Compound  Space group  Functional  Rh-site V_zz [×10²¹ V/m²]  EFG asymmetry (Rh)
Ba2RhPtIn4  Amm2  r²SCAN  8.35  0.05